Ti2Sn2Te3SSe4 (P1), +1.2% shear strain between [010] and [001]; SevenNet-l3i5 (machine-learned potential); E_strained − E_unstrained 0.099 meV atom⁻¹; shear stress 0.074 GPa
Y7WMo8F48 (yttrium tungsten molybdenum fluoride) (R-3); r2SCAN+U; volumetric mass density 3.87 g/cm3; energy above the convex hull of competing phases 49 meV atom⁻¹
BaGeB2S6 (P1), holes; r2SCAN with spin–orbit coupling; S at carrier concentration 1e+18 cm⁻³ and T = 600 K 773 μV K⁻¹; S at carrier concentration 1e+19 cm⁻³ and T = 600 K 575 μV K⁻¹; S at carrier concentration 1e+20 cm⁻³ and T = 600 K 376 μV K⁻¹; S at carrier concentration 1e+21 cm⁻³ and T = 600 K 176 μV K⁻¹
Ca2MnZrO6 (calcium manganese zirconium oxide) (P2_1/c), temperature: 600 K; r2SCAN+U; phonon frequency at which cumulative κ_lat reaches 50% of the total 84 cm^-1; phonon frequency at which cumulative κ_lat reaches 90% of the total 302 cm^-1
intermetallic MgAg6In (Amm2); r²SCAN; worst-axis ρ_0λ 13.5 ×10⁻¹⁶ Ω m²
Ta6CrMn5 (Cmmm); r²SCAN (remark: metallic, and in good metals electrons carry most of the heat); bulk-to-shear modulus ratio 2.11; speed of longitudinal sound waves 5.41 km s⁻¹; S-wave velocity V_S 2.92 km s⁻¹; Debye sound velocity v_D 3.25 km s⁻¹; T_Debye 400 K; minimum phonon thermal conductivity 1.1 W m⁻¹ K⁻¹
Er3Si5/BeTe(001) metal-semiconductor junction; r2SCAN with HSE06 band edges (remark: this method failed a lab check: a barrier's change between two contacts on one III–V crystal; this method failed a lab check: a barrier's change between two nitrides or other such compounds on Si or Ge; 4f levels left out); electron injection barrier 2.00 eV; hole injection barrier 0.41 eV
Ba2PdZrO6 (Fm-3m), at 600 K; r²SCAN; third-order anharmonic force in classically sampled thermal configurations as a percent of the harmonic force 21; four-phonon percentage of the total scattering rate of heat-carrying phonons 10; percentage contribution of tunneling to thermal conductivity 12